DFT results

formula & symmetry & theory & strongest infrared line [cm-1] & strongest infrared line's intensity [km/mol] & total infrared intensity [km/mol] & highest polar longitudinal frequency [cm-1] \\
\hline
NiS$_6$F$_2$ & C2/m & r²SCAN+rVV10 and r²SCAN & 627 & 387 & 694 & 647 \\
Ba$_2$Si$_5$N$_8$ & Pmn2$_1$ & r2SCAN & 771 & 3030 & 18901 & 1169 \\
Pb$_2$ZrTiO$_6$ & P4mm & r2SCAN & 221 & 4676 & 14188 & 809 \\
CuZn2AlS4 & I-42m & r2SCAN & 432 & 836 & 2398 & 468 \\
CrB2O4 & C2/c & r²SCAN+U and HSE06 & 1030 & 1783 & 6399 & 1256 \\
Nb$_2$Co$_2$GaSb & I-42d & r2SCAN & 262 & 1893 & 4775 & 329 \\
Nd$_4$Ni$_3$O$_8$ & I4/mmm & r²SCAN+U and PBEsol+U & 290 & 3412 & 11768 & 611 \\
MgTiRhGa & F-43m & r2SCAN & 167 & 1239 & 1881 & 342 \\
HgC$_4$N$_2$H$_4$Br$_2$ & C2/m & r²SCAN+rVV10 and r²SCAN & 1436 & 315 & 1125 & 3178 \\
NiPdV2O8 & P-3m1 & r²SCAN+U and HSE06 & 680 & 12188 & 15640 & 1065 \\
CaMgSi2O6 & C2/c & r2SCAN & 955 & 1261 & 7081 & 1120 \\
Rb2S & Pnma & r²SCAN+rVV10 and r²SCAN & 153 & 148 & 490 & 229 \\
K$_2$PdF$_4$ & C2/m & r2SCAN & 500 & 337 & 1031 & 565 \\
SrTiO$_3$ & P2$_1$/m & r2SCAN & 691 & 790 & 4320 & 904 \\
CuInAl$_4$S$_8$ & R3m & r2SCAN & 375 & 2377 & 7740 & 459 \\
GeSi3 & P-4m2 & r2SCAN & 488 & 0.95 & 2.81 & 495 \\
RbBi$_2$Br$_7$ & P-1 & r²SCAN+rVV10 and r²SCAN & 131 & 213 & 1407 & 206 \\
SiP$_2$Se$_6$ & R3 & r²SCAN+rVV10 and r²SCAN & 260 & 1682 & 2537 & 496 \\
K2ZrGe2O7 & C2/c & r2SCAN & 713 & 1584 & 9450 & 901 \\
Cs$_3$MnCl$_5$ & I4/mcm & r²SCAN+U+rVV10 and HSE06 & 298 & 265 & 861 & 323 \\
Sn2WO5 & P21/c & r²SCAN+rVV10 and r²SCAN & 513 & 1444 & 9770 & 945 \\
NaCaBe2(BO3)2F & Cc & r2SCAN & 1239 & 1237 & 9492 & 1421 \\
NaCuZrS$_3$ & Cmcm & r2SCAN & 147 & 1496 & 3477 & 341 \\
Ba$_2$Mg(BO$_3$)$_2$ & R-3m & r2SCAN & 1228 & 4477 & 7830 & 1330 \\
SrAl$_2$O$_4$ & P2$_1$ & r2SCAN & 810 & 331 & 4184 & 938 \\
PbSbO2Cl & Cmcm & r2SCAN & 323 & 1096 & 3575 & 603 \\
RbLaO2 & R-3m & r2SCAN & 193 & 2178 & 2770 & 474 \\
BiO(IO$_3$) & Pca2$_1$ & r²SCAN+rVV10 and r²SCAN & 624 & 1139 & 6108 & 776 \\
tetragonal In$_2$S$_3$ & - & r2SCAN & 212 & 408 & 2070 & 360 \\
SrAg$_2$F$_6$ & P2$_1$/m & r²SCAN and HSE06 & 401 & 412 & 1901 & 481 \\
KNiAl2(PO4)3·2H2O & C2/c & r²SCAN+U and HSE06 & 3549 & 1962 & 18168 & 3572 \\
CsNO$_2$ & P3$_1$21 & r2SCAN & 1246 & 785 & 1258 & 1350 \\